DFT results

Crystal & Space group & Method & V/N [Å³/atom] \\
\hline
CdMnH$_{2}$Cl$_{8}$ & C2/m & r2SCAN+U+rVV10 & 21.8 \\
AgCo$_{2}$Sn$_{4}$ & R$\bar{3}$m & r²SCAN & 19.6 \\